DFT results

orthorhombic BaHfSe3 (#62) was studied in r²SCAN+rVV10, where its volume of the unit cell equals 541.4 Å³ and its number of atoms in the cell equals 20.
Within r2SCAN, triclinic ZnPO3F (#2) is found to have a volume of the unit cell of 498.6 Å³, a number of atoms in the cell of 36 and a volume per atom of 13.85 Å³.
orthorhombic Ta3B4 (#71) was studied in PBE, where its volume of the unit cell equals 144.7 Å³ and its number of formula units Z equals 2.
monoclinic Ba2Bi2O5 (#11) was studied in HSE06, where its volume of the unit cell (Z = 2) equals 392.4 Å³.
CsPaO3 (Pm-3m) was studied in r²SCAN+rVV10, where its volume of the unit cell equals 86.10 Å³ and its number of atoms in the cell equals 5.
Ga2SeS (P-6m2) was studied in PBE+D3(BJ), where its volume of the unit cell equals 182.8 Å³, its number of formula units Z equals 2 and its volume per atom equals 22.85 Å³.
Within r²SCAN+D3(BJ)-ATM, Sc2TaBC (C2) is found to have a volume of the unit cell of 305.5 Å³ and a number of atoms in the cell of 20.
Within PBE+D3(BJ), orthorhombic MgCd2ZnO4 (#38) is found to have a volume of the unit cell of 238.8 Å³, a number of formula units Z of 2 and a volume per atom of 14.92 Å³.
Cs2AgCoI2Cl4 (C2/m) was studied in HSE06, where its volume of the unit cell (20 atoms) equals 699.4 Å³.
Within r²SCAN+rVV10, orthorhombic TeI3Cl (#31) is found to have a volume of the unit cell of 396.8 Å³, a number of atoms in the cell of 10 and a volume per atom of 39.68 Å³.
CsMoOBr3F2 (P-1) was studied in rev-vdW-DF2, where its volume of the unit cell equals 439.5 Å³, its number of atoms in the cell equals 16 and its volume per atom equals 27.47 Å³.
triclinic Ru3Pt3Ga (#2) was studied in r2SCAN, where its volume of the unit cell equals 803.6 Å³ and its number of atoms in the cell equals 56.
orthorhombic Sc2S2Se (#71) was studied in PET-OMAD-S (machine-learned potential), where its volume of the unit cell (Z = 2) equals 219.4 Å³.
Within PBEsol, rhombohedral In2O3 is found to have a volume of the unit cell (hexagonal axes) of 379.9 Å³ and a number of formula units Z of 6.
Within PBEsol, monoclinic PbSi3Sn4 (#8) is found to have a volume of the unit cell of 471.0 Å³, a number of atoms in the cell of 16 and a volume per atom of 29.44 Å³.
ScZr3TaC5 (R3m) was studied in r2SCAN, where its volume of the unit cell (hexagonal axes) equals 377.7 Å³ and its number of atoms in the cell equals 30.